{"compound": "orthorhombic Au2HfIn3IrZr2", "space_group": "Amm2", "method": "DFT (r2SCAN)", "field gradient Vzz (Hf) [×10²¹ V/m²]": -6.60, "quadrupole coupling size (Hf) [MHz]": 538, "highest NQR line (Hf) [MHz]": 112, "field gradient Vzz (Zr) [×10²¹ V/m²]": -3.03}
{"compound": "tetragonal Ag5Hf", "space_group": "P4/mmm", "method": "DFT (r2SCAN)", "volume [Å³ per atom]": 18}